MgLiNa2B6C6 (space group P312); r2SCAN; unit-cell volume (Z = 1): 153.4 Å³
InCd2LiSe4 (space group Pmn21); r2SCAN; cell volume V: 441.6 Å³; number of formula units Z: 2; volume per atom: 27.60 Å³
TlCsTe (space group P3m1); PET-MAD-S 1.6 (machine-learned potential); volume of the unit cell (Z = 1): 137.9 Å³
Ru2BaO6 (space group Pbam); r2SCAN+D3(BJ)-ATM; unit cell volume (Z = 2): 229.5 Å³
Al2CoIr2FeMn2 (space group P-4m2); PET-OMat-S (machine-learned potential); volume of the conventional unit cell: 102.0 Å³; number of formula units Z: 1
bcc elemental antimony; r2SCAN; cell volume V (2 atoms): 53.72 Å³
Cs5RbAs2 (space group P3m1); MACE-MPA-0 (machine-learned potential); conventional cell volume: 389.6 Å³; number of formula units Z: 1; volume per atom: 48.70 Å³
HfNbPt6 (space group P63/mmc); r2SCAN; volume of the conventional unit cell: 253.9 Å³; number of formula units Z: 2
Ni5Sr (space group F-43m); r2SCAN; cell volume (Z = 4): 336.2 Å³
barium hypomanganate (space group R-3m); r2SCAN; volume of the conventional unit cell (hexagonal axes): 606.5 Å³; number of atoms in the cell: 39
Zr10N12Te3 (space group P-3m1); r2SCAN; unit cell volume: 381.8 Å³; number of formula units Z: 1
Ti6MoAl5 (space group Cmmm); HSE06; cell volume: 379.0 Å³; number of atoms in the cell: 24
TiSTe (space group I212121); r2SCANh; unit cell volume (Z = 4): 378.4 Å³
tristrontium tungstate (space group P21/c); r2SCAN; volume of the conventional unit cell: 295.0 Å³; number of atoms in the cell: 20
Pt3Li2B (space group P4332); optB86b-vdW; volume of the unit cell: 314.9 Å³; number of formula units Z: 4
Ca5TeSe4 (space group Immm); rev-vdW-DF2; unit cell volume: 540.3 Å³; number of atoms in the cell: 20